crystal  space group  system  method  result
tetragonal Sc4La2Ge3O2  I4/mmm, No. 139  -  MACE-MPA-0 (machine-learned potential)  shear modulus (Hill average) 45.83 GPa; Young's modulus (Hill average) 112.0 GPa; elastic constant C11 130.8 GPa; elastic constant C12 57.60 GPa; elastic constant C13 30.30 GPa; elastic constant C33 113.6 GPa
Al4As3Sb  P-4m2  -  PET-OMAD-S (machine-learned potential)  shear modulus (Hill average) 33.27 GPa; Young's modulus (Hill average) 84.52 GPa; elastic constant C11 110.4 GPa; elastic constant C12 26.66 GPa; elastic constant C13 46.68 GPa; elastic constant C33 91.27 GPa
cubic RuV7  Im-3m, No. 229  -  MACE-MPA-0 (machine-learned potential)  shear modulus (Hill average) 65.14 GPa; Young's modulus (Hill average) 176.9 GPa; elastic constant C11 324.0 GPa; elastic constant C12 148.6 GPa; elastic constant C44 53.31 GPa; Poisson's ratio (Hill average) 0.358
rhombohedral Al4In3P7  R3m, No. 160  -  PET-OMAD-S (machine-learned potential)  shear modulus (Hill average) 34.89 GPa; Young's modulus (Hill average) 90.53 GPa; elastic constant C11 127.6 GPa; elastic constant C12 51.31 GPa; elastic constant C13 42.70 GPa; elastic constant C33 141.0 GPa
Cd2SeTe  Pmn21  -  DFT-r2SCAN  shear modulus (Hill average) 14.78 GPa; Young's modulus (Hill average) 40.03 GPa; Poisson's ratio (Hill average) 0.354; longitudinal speed of sound in a polycrystal 3.416 km/s; transverse speed of sound in a polycrystal 1.623 km/s
orthorhombic Be4CdS3Te2  Imm2, No. 44  -  DFT-r2SCAN  shear modulus (Hill average) 40.12 GPa; Young's modulus (Hill average) 101.5 GPa; Poisson's ratio (Hill average) 0.265; longitudinal speed of sound in a polycrystal 5.436 km/s; transverse speed of sound in a polycrystal 3.073 km/s
tetragonal lanthanum chromate(V)  I41/a, No. 88  -  MACE-MPA-0 (machine-learned potential)  shear modulus (Hill average) 39.35 GPa; Young's modulus (Hill average) 106.3 GPa; highest zone-centre vibration of the computed cell 736.3 cm⁻¹; Poisson's ratio (Hill average) 0.351; longitudinal speed of sound in a polycrystal 5.785 km/s; transverse speed of sound in a polycrystal 2.773 km/s
hexagonal CoHf6S2  P-62m, No. 189  -  PET-OMat-S (machine-learned potential)  shear modulus (Hill average) 63.22 GPa; Young's modulus (Hill average) 163.3 GPa; elastic constant C11 196.2 GPa; elastic constant C12 74.25 GPa; elastic constant C13 110.2 GPa; elastic constant C33 201.2 GPa
monoclinic Fe2HfYCGe2  Cm, No. 8  -  PET-OMat-S (machine-learned potential)  shear modulus (Hill average) 71.01 GPa; Young's modulus (Hill average) 182.2 GPa; Poisson's ratio (Hill average) 0.283; longitudinal speed of sound in a polycrystal 5.268 km/s; transverse speed of sound in a polycrystal 2.898 km/s; elastic Debye temperature 389.5 K
MgMnCu2S4  I-42m  -  PET-OMat-S (machine-learned potential)  shear modulus (Hill average) 13.98 GPa; Young's modulus (Hill average) 39.22 GPa; elastic constant C11 77.03 GPa; elastic constant C12 65.73 GPa; elastic constant C13 60.56 GPa; elastic constant C33 77.03 GPa
orthorhombic AgNa2I2Cl  Immm, No. 71  -  DFT-PBEsol  shear modulus (Hill average) 9.48 GPa; Young's modulus (Hill average) 24.95 GPa; energy of mixing from Na2AgCl3 and Na2AgI3 in the Immm structure 0.066 meV/atom; Poisson's ratio (Hill average) 0.316; longitudinal speed of sound in a polycrystal 2.831 km/s; transverse speed of sound in a polycrystal 1.468 km/s
cubic BiK2IO6  Fm-3m, No. 225  -  MACE-MPA-0 (machine-learned potential)  shear modulus (Hill average) 51.74 GPa; Young's modulus (Hill average) 132.1 GPa; elastic constant C11 197.6 GPa; elastic constant C12 48.60 GPa; elastic constant C44 40.38 GPa; Poisson's ratio (Hill average) 0.276
orthorhombic ordered In0.6Ga0.4As0.6Sb0.4  Imm2, No. 44  -  MACE-MPA-0 (machine-learned potential)  shear modulus (Hill average) 21.24 GPa; Young's modulus (Hill average) 55.57 GPa; Poisson's ratio (Hill average) 0.308; Vickers hardness (empirical estimate) 3.207 GPa; longitudinal speed of sound in a polycrystal 3.795 km/s; transverse speed of sound in a polycrystal 1.998 km/s
tetragonal NbCs3O8  I-42m, No. 121  same cell size and shape as Rb3NbO8  DFT-r2SCAN  shear modulus (Hill average) 16.82 GPa; Young's modulus (Hill average) 46.31 GPa; elastic constant C11 116.1 GPa; elastic constant C12 68.42 GPa; elastic constant C13 35.82 GPa
hexagonal Ga2SrP2  P63/mmc, No. 194  -  DFT-PBEsol  shear modulus (Hill average) 46.47 GPa; Young's modulus (Hill average) 112.9 GPa; elastic constant C11 129.6 GPa; elastic constant C12 37.46 GPa; elastic constant C13 33.78 GPa; elastic constant C33 124.8 GPa
hexagonal CuMgBa  P-6m2, No. 187  -  PET-OMAD-S (machine-learned potential)  shear modulus (Hill average) 7.47 GPa; Young's modulus (Hill average) 20.62 GPa; elastic constant C11 42.40 GPa; elastic constant C12 34.43 GPa; elastic constant C13 20.09 GPa; elastic constant C33 32.67 GPa
NiPdSi2  P4mm  -  MACE-MPA-0 (machine-learned potential)  shear modulus (Hill average) 52.91 GPa; Young's modulus (Hill average) 141.9 GPa; elastic constant C11 168.2 GPa; elastic constant C12 135.8 GPa; elastic constant C13 109.5 GPa; elastic constant C33 320.7 GPa
rhombohedral TlSiP  R3m, No. 160  -  DFT-PBEsol  shear modulus (Hill average) 34.36 GPa; Young's modulus (Hill average) 87.34 GPa; elastic constant C11 108.4 GPa; elastic constant C12 41.41 GPa; elastic constant C13 33.33 GPa; elastic constant C33 140.6 GPa
monoclinic SnGa3AlSb2Te  Cm, No. 8  -  PET-OMAD-S (machine-learned potential)  shear modulus (Hill average) 24.11 GPa; Young's modulus (Hill average) 61.42 GPa; highest zone-centre vibration of the computed cell 316.2 cm⁻¹; energy of mixing from Ga4SnSb2Te and Al4SnSb2Te in the I-42m structure 1.179 meV/atom; Poisson's ratio (Hill average) 0.274; longitudinal speed of sound in a polycrystal 3.865 km/s
Ba2ZnNAs  P21/m  -  PET-OMat-S (machine-learned potential)  shear modulus (Hill average) 22.77 GPa; Young's modulus (Hill average) 57.85 GPa; Poisson's ratio (Hill average) 0.270; longitudinal speed of sound in a polycrystal 3.703 km/s; transverse speed of sound in a polycrystal 2.078 km/s; elastic Debye temperature 229.5 K
trigonal ordered CdS0.5Se0.25Te0.25  P3m1, No. 156  -  Stillinger-Weber (force field)  shear modulus (Hill average) 30.33 GPa; Young's modulus (Hill average) 76.44 GPa; elastic constant C11 92.91 GPa; elastic constant C12 33.17 GPa; elastic constant C13 30.75 GPa; elastic constant C33 102.7 GPa
trigonal TlCdCsCl6  P312, No. 149  -  MACE-MPA-0 (machine-learned potential)  shear modulus (Hill average) 4.18 GPa; Young's modulus (Hill average) 10.70 GPa; elastic constant C11 24.04 GPa; elastic constant C12 11.95 GPa; elastic constant C13 3.95 GPa; elastic constant C33 6.14 GPa
HfZr3Sb2P2  P3m1  -  PET-OMAD-S (machine-learned potential)  shear modulus (Hill average) 69.61 GPa; Young's modulus (Hill average) 174.5 GPa; elastic constant C11 175.2 GPa; elastic constant C12 73.38 GPa; elastic constant C13 93.81 GPa; elastic constant C33 196.2 GPa
tetragonal RbPN2  I4/mcm, No. 140  -  DFT-PBEsol  shear modulus (Hill average) 11.20 GPa; Young's modulus (Hill average) 28.26 GPa; elastic constant C11 46.75 GPa; elastic constant C12 6.54 GPa; elastic constant C13 12.77 GPa; elastic constant C33 24.95 GPa
orthorhombic Ga4GeO4  Cmc21, No. 36  -  SevenNet-l3i5 (machine-learned potential)  shear modulus (Hill average) 17.38 GPa; Young's modulus (Hill average) 47.81 GPa; Poisson's ratio (Hill average) 0.376; longitudinal speed of sound in a polycrystal 4.516 km/s; transverse speed of sound in a polycrystal 2.016 km/s; elastic Debye temperature 258.7 K
V2Fe3Al  P4/mmm  -  PET-OMat-S (machine-learned potential)  shear modulus (Hill average) 92.08 GPa; Young's modulus (Hill average) 237.1 GPa; elastic constant C11 285.9 GPa; elastic constant C12 141.9 GPa; elastic constant C13 128.8 GPa; elastic constant C33 300.4 GPa
triclinic Pd2NiPt6Co3  P-1, No. 2  -  MACE-MPA-0 (machine-learned potential)  shear modulus (Hill average) 86.57 GPa; Young's modulus (Hill average) 229.9 GPa; highest zone-centre vibration of the computed cell 221.9 cm⁻¹; Poisson's ratio (Hill average) 0.328; longitudinal speed of sound in a polycrystal 4.654 km/s; transverse speed of sound in a polycrystal 2.355 km/s
HfTaGe  I4/mmm  -  PET-OMat-S (machine-learned potential)  shear modulus (Hill average) 72.70 GPa; Young's modulus (Hill average) 189.0 GPa; elastic constant C11 218.6 GPa; elastic constant C12 169.2 GPa; elastic constant C13 80.37 GPa; elastic constant C33 321.6 GPa
rhombohedral ordered Hg0.2Zn0.8Te  R3m, No. 160  -  PET-OMat-S (machine-learned potential)  shear modulus (Hill average) 18.27 GPa; Young's modulus (Hill average) 47.55 GPa; elastic constant C11 68.34 GPa; elastic constant C12 27.48 GPa; elastic constant C13 22.84 GPa; elastic constant C33 75.61 GPa
Sr2In2O2Te3  C2/m  -  SevenNet-l3i5 (machine-learned potential)  shear modulus (Hill average) 13.96 GPa; Young's modulus (Hill average) 36.50 GPa; Poisson's ratio (Hill average) 0.308; longitudinal speed of sound in a polycrystal 3.000 km/s; transverse speed of sound in a polycrystal 1.581 km/s; elastic Debye temperature 175.2 K
rhombohedral Zn4KP3  R-3m, No. 166  -  MACE-MPA-0 (machine-learned potential)  shear modulus (Hill average) 22.75 GPa; Young's modulus (Hill average) 58.34 GPa; elastic constant C11 98.84 GPa; elastic constant C12 41.71 GPa; elastic constant C13 23.48 GPa; elastic constant C33 53.19 GPa
rhombohedral Cd2BO3F  R-3c, No. 167  -  DFT-r2SCAN  shear modulus (Hill average) 8.29 GPa; Young's modulus (Hill average) 23.92 GPa; elastic constant C11 115.4 GPa; elastic constant C12 67.89 GPa; elastic constant C13 57.92 GPa